DFT results

At the PBEsol level, In2Ga2AsPSb2 (P2) (1 + 1 superlattice) shows a transverse wave speed cT in a polycrystalline solid of 2.273 km s⁻¹ and a Debye temperature (elastic) of 249.6 K.
At the r2SCAN level, tetragonal SrCu8Zn4 (I4/mmm, tetragonal) shows a shortest Zn–Zn bond length of 2.43 angstrom, a shortest Cu–Cu bond length of 2.46 angstrom, a minimum copper–zinc bond distance d_min of 2.49 angstrom and a minimum strontium–copper bond distance d_min of 3.12 angstrom.
At the r2SCAN+rVV10 level, rhombohedral GaSn6Te8(11-23) (R-3, rhombohedral) shows a surface formation energy of 0.29 J m-2.
At the r2SCAN+U level, triclinic CrV(P2O7)2 (P1, triclinic) shows a minimum phosphorus–oxygen bond distance d_min of 1.48 angstrom, a minimum vanadium–oxygen bond distance d_min of 1.82 angstrom and a minimum chromium–oxygen bond distance d_min of 1.96 angstrom.
At the r2SCAN level, orthorhombic Cs2MgBr4 (Pnma, orthorhombic) shows an electronic part of the relative permittivity at the r²SCAN level of 2.70.
At the r2SCAN+rVV10 level, tetragonal Ag2MgSnSe4(103) (I-42m, tetragonal) (Se termination above Sn and, on the other side, Ag termination above Se and Mg) shows an average surface energy of the two slab faces of 0.50 J m-2 and an average tensile surface stress (τ11 + τ22)/2 of 0.4 N/m.
At the PET-OMat-S+D3(BJ) (machine-learned potential) level, tetragonal ZnPbP2 (I-42d, tetragonal) (ε_biax = +2% in the (001) plane) shows a strain energy of 4.775 meV/atom and an average in-plane stress (σxx + σyy)/2 (tensile > 0) of 1.593 GPa.
At the r2SCAN shifted to the HSE06 gap level, triclinic Rb2Mg(H2P2O7)2·2H2O (P-1, triclinic) shows a refractive index for 589 nm light polarised at an angle of 45° to the a-axis of 1.50, a n (λ = 589 nm, E at 48° to b) of 1.51 and a refractive index at 589 nm at 23° to the c axis of 1.54.
According to r2SCAN, monoclinic SrBiCuS3 (P21/m, monoclinic) has a bulk modulus B0 of 55 GPa.
At the HSE06 level, monoclinic HfSnS4 (C2/m, monoclinic) shows a calculated direct gap Eg^dir of 1.54 eV, a bandgap calculated with spin–orbit coupling (SOC) of 0.88 eV and a calculated smallest same-k valence-to-conduction gap with SOC of 1.52 eV.
At the r2SCAN level, trigonal Ti6Al2O (P-3m1, trigonal) shows a V/N of 15.0 Å³/atom.
According to r2SCAN, Mg6PtZn (I4/mmm) has a V/N of 19.1 Å³/atom.